First-principles data

Within r²SCAN with HSE06 band edges, scandium-site iron in scheelite-type O<sub>4</sub>ScV in I4<sub>1</sub>/a (remark: further charges may be stable) is found to have a (0/2+) CTL above the VBM of 0.56 eV, a (0/2+) CTL below the CBM of 3.42 eV, a (−/0) CTL above the VBM of 2.74 eV and a (−/0) CTL below the CBM of 1.23 eV. Within DFT-HSE06, C on O's site next to interstitial H in bixbyite In2O3 in Ia-3 (remark: C_O–H_i(+7) may not be converged; the host may rearrange around C_O–H_i(+5); C_O–H_i(+5) may not be converged) is found to have a (5+/7+) CTL above the VBM of 1.14 eV and a (5+/7+) CTL below the CBM of 1.46 eV. Tungsten-site niobium in orthorhombic Cl<sub>2</sub>O<sub>2</sub>W in Pmc2<sub>1</sub> was studied in DFT-HSE06, where its (−/+) CTL above the VBM equals 1.33 eV and its (−/+) CTL below the CBM equals 1.86 eV. Pm on Ca's site in Ca3B2N4 in Pnnm (site 2a at 0 0 0) was studied in r²SCAN with HSE06 band edges (remark: further charges may be stable; 4f levels left out), where its (0/+) CTL above the VBM equals 3.04 eV and its (0/+) CTL below the CBM equals 0.53 eV. Hafnium-site iridium in ferroelectric orthorhombic HfO<sub>2</sub> was studied in r²SCAN with HSE06 band edges (remark: further charges may be stable), where its (−/0) CTL above the VBM equals 2.62 eV, its (−/0) CTL below the CBM equals 3.46 eV, its (3−/−) CTL above the VBM equals 4.00 eV and its (3−/−) CTL below the CBM equals 2.08 eV. Phosphorus-site carbon in monoclinic ordered CdSiAs<sub>0.5</sub>P<sub>1.5</sub> in C2 (site 2b at 0 0.29 0.5) was studied in r²SCAN with HSE06 band edges, where its (−/0) CTL above the VBM equals 0.03 eV and its (−/0) CTL below the CBM equals 1.88 eV. Within DFT-r2SCAN, a complex of the oxygen vacancy and silicon-site carbon in alpha-quartz O<sub>2</sub>Si in P3<sub>2</sub>21 (remark: C_Si–v_O(0) may not be converged; C_Si–v_O(0) has rearranged away from the named sites) is found to have a (−/0) CTL above the VBM of 5.62 eV. Within r²SCAN+rVV10 with HSE06 band edges, cadmium-site indium in tetragonal AgCdCuSiTe<sub>4</sub> in I-4 is found to have a (0/+) CTL above the VBM of 1.00 eV, a (0/+) CTL below the CBM of 0.16 eV, a (−/0) CTL above the VBM of 1.11 eV and a (−/0) CTL below the CBM of 0.06 eV. Within DFT-HSE06, interstitial hydrogen in rhombohedral Bi<sub>2</sub>SSe<sub>2</sub> in R3m is found to have a (0/+) CTL above the VBM of 1.11 eV and a (0/+) CTL below the CBM of 0.00 eV. A selenium self-interstitial in tetragonal ordered ZnTe<sub>0.5</sub>Se<sub>0.5</sub> in I-42d was studied in r²SCAN+rVV10 with HSE06 band edges (remark: further charges may be stable), where its (0/2+) CTL above the VBM equals 0.17 eV and its (0/2+) CTL below the CBM equals 2.11 eV. Within r²SCAN with HSE06 band edges, interstitial Y in Y2(CO3)3 in I213 (remark: further charges may be stable) is found to have a (+/3+) CTL above the VBM of 4.39 eV, a (+/3+) CTL below the CBM of 3.34 eV, a (0/+) CTL above the VBM of 5.64 eV, a (0/+) CTL below the CBM of 2.09 eV, a (−/0) CTL above the VBM of 5.74 eV and a (−/0) CTL below the CBM of 1.99 eV. Within r²SCAN with HSE06 band edges, the niobium vacancy in B-Nb<sub>2</sub>O<sub>5</sub> in C2/c (remark: further charges may be stable) is found to have a (2+/3+) CTL above the VBM of 1.20 eV, a (2+/3+) CTL below the CBM of 2.87 eV, a (0/2+) CTL above the VBM of 1.38 eV, a (0/2+) CTL below the CBM of 2.69 eV, a (−/0) CTL above the VBM of 1.64 eV and a (−/0) CTL below the CBM of 2.43 eV.